Calculated properties

Q: What does r2SCAN+rVV10 give for BaZnTiSe4 (P4/nbm)?
A: The mean onsite force constant of the barium atoms is 59 N/m, the mean onsite force constant of the zinc atoms is 98 N/m, the mean onsite force constant of the titanium atoms is 262 N/m and the mean onsite force constant of the selenium atoms is 114 N/m.